Computed values

- Ba2RhZnSe6 (Fm-3m, #225): HSE06 hybrid DFT computed band gap Eg 0.00 eV